## GeSi3 (I-42d, no. 122), temperature: 300
Boltzmann equation in PET-OMAD (on a structure that the potential relaxed and DFT didn't) results
phonon MFP at 50% of cumulative κL at 300 K from the Boltzmann transport equation with an MLIP: 903.4 nm

## CdNiF6 (P312), temperature: 300
Boltzmann equation in PET-OMat (on a structure that the potential relaxed and DFT didn't) results
phonon MFP at 50% of cumulative κL at 300 K from the Boltzmann transport equation with an MLIP: 16.6 nm